First-principles data

La$_3$Ag$_3$Bi$_4$ (I$\bar{4}$3d), temperature: 900, bands: hse06, carriers: holes, doping: 19; AMSET without the carriers' screening of phonons (r2SCAN's bands fitted to HSE06's, with spin-orbit coupling); S (AMSET, p = 10¹⁹ cm⁻³, T = 900 K) 92 uV/K; peak thermoelectric power factor (PF) for holes calculated with AMSET at 900 K 45.0 μW/(cm K²); doping-optimised p-type AMSET power factor along the most favourable axis at 900 K 45.0 μW/(cm K²); best-to-worst-axis S²σ ratio at 900 K from AMSET, at the hole concentration that maximises the best-axis S²σ 1.0; maximum p-type thermoelectric figure of merit at 900 K (assumed κ$_L$) 1.87
cubic antiperovskite Sr$_3$BiN, temperature: 900, bands: hse06, carriers: holes, doping: 19; AMSET without the carriers' screening of phonons (r2SCAN's bands fitted to HSE06's, with spin-orbit coupling); S (AMSET, p = 10¹⁹ cm⁻³, T = 900 K) 278 uV/K; peak thermoelectric power factor (PF) for holes calculated with AMSET at 900 K 5.1 μW/(cm K²); doping-optimised p-type AMSET power factor along the most favourable axis at 900 K 5.1 μW/(cm K²); best-to-worst-axis S²σ ratio at 900 K from AMSET, at the hole concentration that maximises the best-axis S²σ 1.0; maximum p-type thermoelectric figure of merit at 900 K (assumed κ$_L$) 0.36